Calculated properties

When Zr2FeRh in P4/mmm is calculated with MACE-MPA-0 (machine-learned potential), the wavenumber of the lowest-lying optical phonon at the Brillouin zone centre (negative if imaginary) is 83.25 cm⁻¹.